Calculated properties

With r2SCAN, we obtain for shandite-type Ni₃Pb₂Se₂ (remark: the magnetic order is undecided) a net magnetic moment of 0.31 μB per formula unit.
Calculations on K₂CN₂ in I4/mmm, No. 139 with r2SCAN+rVV10 yield a net magnetic moment of 0.00 μB per formula unit.
Calculations on Cs3Hg2MnCl9 in P-3m1 with HSE06+D3 yield a net magnetic moment of 0.00 μB per formula unit.
With PBE, we obtain for zinc-blende SrO in F-43m a net magnetic moment of 0.00 μB per formula unit.
With r2SCAN, we obtain for Bi₂Sn₂S₅ in Pnma, No. 62 a net magnetic moment of 0.00 μB per formula unit.
With r2SCAN, we obtain for AlN in P42/mnm a net magnetic moment of 0.00 μB per formula unit.
With r2SCAN+rVV10, we obtain for SrCrO3 in P4/mmm a net magnetic moment of 0.00 μB per formula unit.
With r2SCAN+rVV10, we obtain for Ni2HfZrS6 in P3m1 a net magnetic moment of 0.1 μB per formula unit.